Computed values

RbTa8B2Te8 (Cm) by r2SCAN -> unit cell volume (Z = 2) 1061 Å³, volume per atom 27.91 Å³
Pd7Al (Fm-3m) by HSE06 -> unit cell volume (32 atoms) 469.6 Å³
Fe2PdS4 (R-3m) by r²SCAN+rVV10 -> unit-cell volume (hexagonal axes, 21 atoms) 340.8 Å³
W3MoO8 (P-6m2) by rVV10 -> unit cell volume 140.6 Å³, number of formula units Z 1
BaSr3O3 (R3m) by r2SCAN -> volume of the unit cell (hexagonal axes, 21 atoms) 584.1 Å³, volume per atom 27.81 Å³
Ba3SiSe (P3m1) by PET-OMat-S (machine-learned potential) -> volume of the unit cell (5 atoms) 207.1 Å³, volume per atom 41.43 Å³
Bi3GaTe6 (C2/m) by r²SCAN+rVV10 -> cell volume V (Z = 8) 2764 Å³
RbK3Lu3HfO7N (Pmn21) by r²SCAN+rVV10 -> cell volume (Z = 2) 483.8 Å³, volume per atom 15.12 Å³
CuZr (Cm) by MACE-MPA-0 (machine-learned potential) -> conventional cell volume (Z = 8) 284.6 Å³
ZrSi2 (zirconium disilicide) (Cmcm) by PBEsol -> unit cell volume 196.0 Å³, number of formula units Z 4
Sn2S3Se (Imm2) by r2SCAN -> unit cell volume 589.6 Å³, number of formula units Z 4
AlN (aluminum nitride) (R3m) by PET-OMat-S (machine-learned potential) -> cell volume (hexagonal axes) 319.6 Å³, number of atoms in the cell 30, volume per atom 10.65 Å³
zinc-blende SiGe (F-43m) by r²SCAN+rVV10 -> volume of the conventional unit cell 170.3 Å³, number of formula units Z 4
Nb6Zn7 (R-3m) by PET-OMat-S (machine-learned potential) -> cell volume V (hexagonal axes) 619.4 Å³, number of formula units Z 3
Ni3Si4 (C2/m) by r2SCAN -> unit-cell volume 174.9 Å³, number of formula units Z 2
GeTe2 (germanium ditelluride) (P3221) by PBE+D3(BJ) -> unit cell volume (9 atoms) 279.1 Å³